Calculated properties

[r2SCAN] D019 Sc₃In: formation enthalpy = -0.38 eV per atom
[r2SCAN] Mn₂Zn [I4/mmm]: 11 component of the elastic stiffness tensor in Voigt notation = 118 GPa, 12 component of the elastic stiffness tensor in Voigt notation = 92.7 GPa, 13 component of the elastic stiffness tensor in Voigt notation = 61.3 GPa, 33 component of the elastic stiffness tensor in Voigt notation = 94.1 GPa, 44 component of the elastic stiffness tensor in Voigt notation = 95.0 GPa, 66 component of the elastic stiffness tensor in Voigt notation = 108 GPa
[r²SCAN+rVV10] Sc₅SiTe₄ [R3̄m]: bulk modulus = 72 GPa
[LMBJ] In₂TiCl₆ [C2/m] (remark: doubtful): hole eff. mass (directional harmonic avg.) = 0.858 m0
[r2SCAN] α-SrCN₂: Pugh's ductility index (B/G) = 3.29, longitudinal speed of sound = 5.01 km s⁻¹, transverse sound velocity = 2.33 km s⁻¹, average elastic wave velocity v_m = 2.62 km s⁻¹, Debye temp. = 306 K, minimum lattice contribution to the thermal conductivity = 0.82 W/m·K
[r2SCAN] La₂Cu₃InSn₄ [P4̄m2]: mean La Bader volume = 24.2 Å³, mean Cu Bader volume = 17.3 Å³, mean In Bader volume = 23.1 Å³, mean Sn Bader volume = 26.4 Å³
[r2SCAN] Re₃P₄ [C2/m]: volume = 14.6 Å³ per atom
[r²SCAN+SOC] Nb₂CrB₂ [P4/mbm]: magnetocrystalline energy = -0.061 meV per magnetic atom